Computed values

Within r2SCAN+rVV10, HoPS2Se2 [P-1] is found to have an electron mass (at 15° from [110]) of 0.65 m_e, an electron mass (at 20° from [1−1−1]) of 0.82 m_e and an electron mass (at 22° from c) of 2.1 m_e. BaYMnS4 [P-1] was studied in DFT (r2SCAN), where its electron mass (at 2° from the normal to the bc plane) equals 0.69 m_e, its electron mass (at 7° from b) equals 4.8 m_e and its electron mass (at 7° from the normal to the ab plane) equals 12 m_e. CrF6InV [P312] was studied in r2SCAN+U, where its electron mass (in the ab plane) equals 3.4 m_e and its electron mass (along c) equals 2.2 m_e. C30H28N2O4 [P-1] was studied in r2SCAN+rVV10, where its electron mass (at 2° from a) equals 5.2 m_e and its electron mass (at 19° from b) equals 24 m_e. Within DFT (r2SCAN), Pb2MgWO6 [Pnma] is found to have an electron mass (along b) of 1.4 m_e, an electron mass (along c) of 2.1 m_e and an electron mass (along a) of 5.1 m_e. MnVF6 [P-1] was studied in r2SCAN+U, where its electron mass (at 15° from a) equals 5.7 m_e and its electron mass (at 14° from [01−1]) equals 15 m_e. Within r2SCAN+rVV10, CeK2ScTe4 [P2/m] is found to have an electron mass (along b) of 0.56 m_e, an electron mass (at 6° from the normal to the bc plane) of 0.86 m_e and an electron mass (at 6° from c) of 1.4 m_e. Within r2SCAN+rVV10, C18H12Cl2N2O [P-1] is found to have an electron mass (at 8° from [111]) of 1.7 m_e, an electron mass (at 24° from [1−11]) of 12 m_e and an electron mass (at 18° from [11−1]) of 23 m_e.